1. monoclinic C17H17NO4Zn (C2): r²SCAN+rVV10 formation energy -0.28 eV per atom
2. tetragonal Ir1 Rh1 Y2 (P4/mmm): DFT (r2SCAN) formation energy -0.88 eV per atom
3. CdAl4As2Se4 (C222): r²SCAN+rVV10 formation energy -0.81 eV per atom
4. InZr4N2S (P-6m2): DFT (r2SCAN) formation energy -1.52 eV per atom